DFT results

At the MACE-MPA-0 (machine-learned potential) level, ZrHf$_{3}$Se$_{8}$ (space group P$\bar{4}$m2, #115) shows a cell volume of 289.3 Å³, a number of formula units Z of 1 and a volume per atom of 24.11 Å³.